Calculated properties

intermetallic W2NiIr9 [P4/mmm, tetragonal] by r2SCAN -> bulk modulus B0 348 GPa
intermetallic CoAl5 [I4/mcm, tetragonal] by r2SCAN -> bulk modulus B0 110 GPa
hexagonal lanthanum oxide [P-3m1, trigonal] by revPBE+D3, Reuss's bound, as under hydrostatic pressure -> bulk modulus B0 111 GPa [observed: bulk modulus = 113 GPa (A-type hexagonal)]
ZnCo3O7 (zinc cobalt oxide) [R-3, rhombohedral] by r²SCAN+U -> bulk modulus B0 120 GPa
KLuO2 [P63/mmc] by HSE06 -> bulk modulus B0 92 GPa
LaPbO (lanthanum lead oxide) [P4/nmm, tetragonal] by PBEsol -> bulk modulus B0 62 GPa
Li5Mn4Ga5CrTe15 [Cm, monoclinic] by r2SCAN -> bulk modulus B0 33 GPa
ilmenite iron(II) titanate by MS2 -> bulk modulus B0 230 GPa [observed: bulk modulus = 177 GPa (ilmenite, single crystal, isothermal, K' assumed 4, diamond anvil cell XRD)]
Ta3Nb2Au [P4/mmm] by r2SCAN -> bulk modulus B0 197 GPa
Hf4Zr2S3 (hafnium zirconium sulfide) [P-1, triclinic] by PET-MAD-S 1.6 (machine-learned potential) -> bulk modulus B0 127 GPa
MgScTiS4 (magnesium scandium titanium sulfide) [Imma, orthorhombic] by SevenNet-0 (machine-learned potential) -> bulk modulus B0 68 GPa
intermetallic Ca2Au3Ga [Pmm2, orthorhombic] by r2SCAN -> bulk modulus B0 64 GPa
Lu2CrO6 (lutetium chromium oxide) [P42/nnm, tetragonal] by r2SCAN -> bulk modulus B0 145 GPa
ScAg2Si2 (scandium silver silicide) [I4/mmm, tetragonal] by r2SCAN -> bulk modulus B0 110 GPa
intermetallic CaCu5In [R-3m, rhombohedral] by r2SCAN -> bulk modulus B0 98 GPa
BaSr2SnO (barium strontium tin oxide) [P4/mmm, tetragonal] by r2SCAN -> bulk modulus B0 45 GPa
brucite magnesium hydroxide by BLYP, Reuss's bound, as under hydrostatic pressure -> bulk modulus B0 15 GPa [observed: bulk modulus = 41.5 GPa (brucite, 298 K)]
Pt6AuSb (platinum gold antimonide) [Fm-3m, cubic] by PBEsol -> bulk modulus B0 239 GPa
intermetallic MnFeNi8 [P4/m, tetragonal] by r2SCAN -> bulk modulus B0 198 GPa
thorium dioxide [Fm-3m, cubic] by r2SCAN -> bulk modulus B0 200 GPa [observed: bulk modulus = 193 GPa (fluorite, single crystal, from stiffness constants)]
NaLi3Ti4B12 (sodium lithium titanium boride) [R-3m, rhombohedral] by r2SCAN -> bulk modulus B0 75 GPa
Ca2YS3 (calcium yttrium sulfide) [Immm, orthorhombic] by r2SCAN -> bulk modulus B0 73 GPa
ZrPt3 [I4/mmm], on the lattice of ZrAl3 by PBEsol -> bulk modulus B0 164 GPa
Cs2BaI4 [R-3] by r2SCAN -> bulk modulus B0 9 GPa